DFT results

r2SCAN gives monoclinic Pd8Ga2Ge [C2/m] an electric field gradient Vzz at Ga of 2.93 ×10²¹ V/m², an EFG asymmetry parameter η at the Ga site of 0.03, a Ga quadrupolar coupling constant CQ (absolute value) of 12.1 MHz, a highest-frequency Ga NQR line of 6.07 MHz, an electric field gradient Vzz at Ge of -1.72 ×10²¹ V/m² and an EFG asymmetry parameter η at the Ge site of 0.84.

r²SCAN+rVV10 gives orthorhombic BaLaCuSe2S [Cmcm] an electric field gradient Vzz at Se of 11.6 ×10²¹ V/m², an EFG asymmetry parameter η at the Se site of 0.25, an electric field gradient Vzz at S of 6.38 ×10²¹ V/m², an EFG asymmetry parameter η at the S site of 0.80, a S quadrupolar coupling constant CQ (absolute value) of 10.7 MHz and a highest-frequency S NQR line of 5.90 MHz.

r2SCAN gives tetragonal ScPd5Ag2 [I4/mmm] an electric field gradient Vzz at Sc of -0.03 ×10²¹ V/m², an electric field gradient Vzz at Ag of -1.35 ×10²¹ V/m² and an EFG asymmetry parameter η at the Ag site of 0.00.

r²SCAN+rVV10 gives triclinic NH4AgMoSe4 [P1] an electric field gradient Vzz at Ag of -5.20 ×10²¹ V/m², an EFG asymmetry parameter η at the Ag site of 0.12, an electric field gradient Vzz at Mo of 1.16 ×10²¹ V/m², an EFG asymmetry parameter η at the Mo site of 0.25, a Mo quadrupolar coupling constant CQ (absolute value) of 0.615 MHz and a highest-frequency Mo NQR line of 0.182 MHz.

r2SCAN gives tetragonal Ca2YPt4Ga3 [P-4m2] an electric field gradient Vzz at Ca of 1.17 ×10²¹ V/m², an EFG asymmetry parameter η at the Ca site of 0.01, a Ca quadrupolar coupling constant CQ (absolute value) of 1.15 MHz, a highest-frequency Ca NQR line of 0.247 MHz, an electric field gradient Vzz at Y of 4.90 ×10²¹ V/m² and an EFG asymmetry parameter η at the Y site of 0.00.

r2SCAN gives tetragonal Ag4AuGa4 [I4/mmm] an electric field gradient Vzz at Ag of -2.36 ×10²¹ V/m², an EFG asymmetry parameter η at the Ag site of 0.89, an electric field gradient Vzz at Ga of -0.70 ×10²¹ V/m², an EFG asymmetry parameter η at the Ga site of 0.07, a Ga quadrupolar coupling constant CQ (absolute value) of 2.91 MHz and a highest-frequency Ga NQR line of 1.45 MHz.

r²SCAN+rVV10 gives orthorhombic CH7F5N4Zr [Pnma] an electric field gradient Vzz at Zr of -9.03 ×10²¹ V/m², an EFG asymmetry parameter η at the Zr site of 0.77, a Zr quadrupolar coupling constant CQ (absolute value) of 38.4 MHz, a highest-frequency Zr NQR line of 10.6 MHz, an electric field gradient Vzz at C of 2.55 ×10²¹ V/m² and an EFG asymmetry parameter η at the C site of 0.13.

r2SCAN gives rhombohedral BaSi(BO3)2 [R-3] an electric field gradient Vzz at B of 2.83 ×10²¹ V/m², an EFG asymmetry parameter η at the B site of 0.00, a B quadrupolar coupling constant CQ (absolute value) of 2.78 MHz, a highest-frequency B NQR line of 1.39 MHz, an electric field gradient Vzz at O of 8.67 ×10²¹ V/m² and an EFG asymmetry parameter η at the O site of 0.92.